Calculated properties

Calculations on the (0001) surface plane of epsilon-NiIn (slab: large) with r2SCAN meta-GGA yield an E_ads(H) from r2SCAN of -0.96 eV, an E_ads(S) from r2SCAN of -2.21 eV and a r2SCAN adsorption energy of H relative to that of S of 1.25 eV.